First-principles data

crystal & symmetry & case & functional & Sb isomer shift relative to InSb [mm/s] & signed quadrupole coupling constant (QCC) of Sb [mm/s] & electric field gradient (EFG) V_zz at antimony nuclei [×10²¹ V/m²] & asymmetry parameter η of the Sb EFG tensor \\
\hline
Ca4GaSb & Pnma & 121Sb Mössbauer spectrum & r²SCAN & 1.44 & -3.06 & 6.98 & 0.47 \\
TlCuSbTe3 & P21/m & 121Sb Mössbauer spectrum & r²SCAN+rVV10 & -5.00 & -1.11 & 2.54 & 0.25 \\